Computed values

Ca4O3F2 (space group C2/m, #12), conduction-band electrons / HSE06 + spin-orbit coupling / Seebeck coefficient at 300 K and a carrier concentration of 1e+18 cm⁻³ -416 uV/K / Seebeck coefficient at 300 K and a carrier concentration of 1e+19 cm⁻³ -224 uV/K / Seebeck coefficient at 300 K and a carrier concentration of 1e+20 cm⁻³ -75 uV/K
L21 Ru2TiSi, conduction-band electrons / HSE06 + spin-orbit coupling / Seebeck coefficient at 300 K and a carrier concentration of 1e+18 cm⁻³ -480 uV/K / Seebeck coefficient at 300 K and a carrier concentration of 1e+19 cm⁻³ -285 uV/K / Seebeck coefficient at 300 K and a carrier concentration of 1e+20 cm⁻³ -113 uV/K / Seebeck coefficient at 300 K and a carrier concentration of 1e+21 cm⁻³ -28 uV/K
Li3AuO3 (space group P4_2/mnm, #136), hole-type charge carriers / r2SCAN + spin-orbit coupling / Seebeck coefficient at 300 K and a carrier concentration of 1e+18 cm⁻³ 665 uV/K / Seebeck coefficient at 300 K and a carrier concentration of 1e+19 cm⁻³ 466 uV/K / Seebeck coefficient at 300 K and a carrier concentration of 1e+20 cm⁻³ 271 uV/K / Seebeck coefficient at 300 K and a carrier concentration of 1e+21 cm⁻³ 95 uV/K
MgTiN2 (space group Pnma, #62), hole-type charge carriers / r2SCAN + spin-orbit coupling (remark: The undoped crystal's own electrons and holes change the coefficient by 10 μV/K or more up to 10¹⁸ per cm³ at 900 K, and the second set's often at heavier doping and lower temperature too. Those values hang on the gap, and on giving electrons and holes the same relaxation time. r2SCAN usually makes a gap too narrow. HSE06 gives these bands a gap of 1.65 eV) / Seebeck coefficient at 300 K and a carrier concentration of 1e+18 cm⁻³ 400 uV/K / Seebeck coefficient at 300 K and a carrier concentration of 1e+19 cm⁻³ 210 uV/K / Seebeck coefficient at 300 K and a carrier concentration of 1e+20 cm⁻³ 68 uV/K
Cu2HgSiSe2S2 (space group C2, #5), conduction-band electrons / r2SCAN + spin-orbit coupling (remark: The undoped crystal's own electrons and holes change the coefficient by 10 μV/K or more up to 10¹⁸ per cm³ at 600 K and up to 10¹⁹ at 900 K, and the second set's often at heavier doping and lower temperature too. Those values hang on the gap, and on giving electrons and holes the same relaxation time. r2SCAN usually makes a gap too narrow. HSE06 gives these bands a gap of 1.19 eV) / Seebeck coefficient at 300 K and a carrier concentration of 1e+18 cm⁻³ -234 uV/K / Seebeck coefficient at 300 K and a carrier concentration of 1e+19 cm⁻³ -88 uV/K / Seebeck coefficient at 300 K and a carrier concentration of 1e+20 cm⁻³ -47 uV/K
6R-CaGe2 (space group R-3m), electrons / r2SCAN + spin-orbit coupling (remark: The undoped crystal's own electrons and holes change the coefficient by 10 μV/K or more up to 10²¹ per cm³ at 300 K, up to 10²¹ at 600 K and up to 10²¹ at 900 K, and the second set's often at heavier doping and lower temperature too. Those values hang on the overlap, and on giving electrons and holes the same relaxation time. r2SCAN can close a real gap. HSE06 gives these bands no gap) / Seebeck coefficient at 300 K and a carrier concentration of 1e+18 cm⁻³ -45 uV/K / Seebeck coefficient at 300 K and a carrier concentration of 1e+19 cm⁻³ -45 uV/K / Seebeck coefficient at 300 K and a carrier concentration of 1e+20 cm⁻³ -46 uV/K / Seebeck coefficient at 300 K and a carrier concentration of 1e+21 cm⁻³ -38 uV/K
β-AgVO3 (space group Cm), electrons / HSE06 + spin-orbit coupling / Seebeck coefficient at 300 K and a carrier concentration of 1e+18 cm⁻³ -707 uV/K / Seebeck coefficient at 300 K and a carrier concentration of 1e+19 cm⁻³ -509 uV/K / Seebeck coefficient at 300 K and a carrier concentration of 1e+20 cm⁻³ -312 uV/K / Seebeck coefficient at 300 K and a carrier concentration of 1e+21 cm⁻³ -129 uV/K
Ag2PdO2 (space group Immm), holes / HSE06 + spin-orbit coupling / Seebeck coefficient at 300 K and a carrier concentration of 1e+18 cm⁻³ 582 uV/K / Seebeck coefficient at 300 K and a carrier concentration of 1e+19 cm⁻³ 385 uV/K / Seebeck coefficient at 300 K and a carrier concentration of 1e+20 cm⁻³ 193 uV/K / Seebeck coefficient at 300 K and a carrier concentration of 1e+21 cm⁻³ 63 uV/K
Mo2Sb2O11 (space group R-3m, #166), hole-type charge carriers / r2SCAN + spin-orbit coupling / Seebeck coefficient at 300 K and a carrier concentration of 1e+18 cm⁻³ 707 uV/K / Seebeck coefficient at 300 K and a carrier concentration of 1e+19 cm⁻³ 509 uV/K / Seebeck coefficient at 300 K and a carrier concentration of 1e+20 cm⁻³ 317 uV/K / Seebeck coefficient at 300 K and a carrier concentration of 1e+21 cm⁻³ 166 uV/K
BaCa4Se5 (space group C2/m), holes / r2SCAN + spin-orbit coupling / Seebeck coefficient at 300 K and a carrier concentration of 1e+18 cm⁻³ 496 uV/K / Seebeck coefficient at 300 K and a carrier concentration of 1e+19 cm⁻³ 301 uV/K / Seebeck coefficient at 300 K and a carrier concentration of 1e+20 cm⁻³ 127 uV/K / Seebeck coefficient at 300 K and a carrier concentration of 1e+21 cm⁻³ 33 uV/K
CaC2O2N2 (space group R3c), holes / HSE06 + spin-orbit coupling / Seebeck coefficient at 300 K and a carrier concentration of 1e+18 cm⁻³ 766 uV/K / Seebeck coefficient at 300 K and a carrier concentration of 1e+19 cm⁻³ 567 uV/K / Seebeck coefficient at 300 K and a carrier concentration of 1e+20 cm⁻³ 369 uV/K / Seebeck coefficient at 300 K and a carrier concentration of 1e+21 cm⁻³ 170 uV/K
Y7ScO12 (space group C2/c, #15), hole-type charge carriers / HSE06 + spin-orbit coupling (remark: The holes are so heavy that they may hop rather than move in bands, which the calculation assumes) / Seebeck coefficient at 300 K and a carrier concentration of 1e+18 cm⁻³ 761 uV/K / Seebeck coefficient at 300 K and a carrier concentration of 1e+19 cm⁻³ 563 uV/K / Seebeck coefficient at 300 K and a carrier concentration of 1e+20 cm⁻³ 364 uV/K / Seebeck coefficient at 300 K and a carrier concentration of 1e+21 cm⁻³ 167 uV/K
InTaO4 (space group C2/m, #12), hole-type charge carriers / r2SCAN + spin-orbit coupling / Seebeck coefficient at 300 K and a carrier concentration of 1e+18 cm⁻³ 705 uV/K / Seebeck coefficient at 300 K and a carrier concentration of 1e+19 cm⁻³ 506 uV/K / Seebeck coefficient at 300 K and a carrier concentration of 1e+20 cm⁻³ 309 uV/K / Seebeck coefficient at 300 K and a carrier concentration of 1e+21 cm⁻³ 121 uV/K
SrAu2F12 (space group P-4m2, #115), hole-type charge carriers / HSE06 + spin-orbit coupling (remark: The holes are so heavy that they may hop rather than move in bands, which the calculation assumes) / Seebeck coefficient at 300 K and a carrier concentration of 1e+18 cm⁻³ 694 uV/K / Seebeck coefficient at 300 K and a carrier concentration of 1e+19 cm⁻³ 497 uV/K / Seebeck coefficient at 300 K and a carrier concentration of 1e+20 cm⁻³ 303 uV/K / Seebeck coefficient at 300 K and a carrier concentration of 1e+21 cm⁻³ 138 uV/K
AgAlSiS4 (space group I-4, #82), hole-type charge carriers / HSE06 + spin-orbit coupling / Seebeck coefficient at 300 K and a carrier concentration of 1e+18 cm⁻³ 710 uV/K / Seebeck coefficient at 300 K and a carrier concentration of 1e+19 cm⁻³ 513 uV/K / Seebeck coefficient at 300 K and a carrier concentration of 1e+20 cm⁻³ 319 uV/K / Seebeck coefficient at 300 K and a carrier concentration of 1e+21 cm⁻³ 148 uV/K
Cu2HgGeSe2S2 (space group Fmm2, #42), conduction-band electrons / HSE06 + spin-orbit coupling / Seebeck coefficient at 300 K and a carrier concentration of 1e+18 cm⁻³ -223 uV/K / Seebeck coefficient at 300 K and a carrier concentration of 1e+19 cm⁻³ -78 uV/K / Seebeck coefficient at 300 K and a carrier concentration of 1e+20 cm⁻³ -31 uV/K